{"compound": "Ba2Cd2Sb3", "space_group": "C2/m", "method": "r²SCAN+rVV10", "rms displacement along one axis at 298 K (Ba) [Å]": 0.111, "rms displacement along one axis at 298 K (Cd) [Å]": 0.125, "rms displacement along one axis at 298 K (Sb) [Å]": 0.107}
{"compound": "Mn2SiO4", "space_group": "Pnma", "method": "r²SCAN+U", "rms displacement along one axis at 298 K (Mn) [Å]": 0.085, "rms displacement along one axis at 298 K (Si) [Å]": 0.068, "rms displacement along one axis at 298 K (O) [Å]": 0.084}